DFT results

According to r2SCAN, ScZrV2Si2 [P4mm] (remark: the magnetic order is undecided) has a magnetic moment per formula unit of 0.00 μB.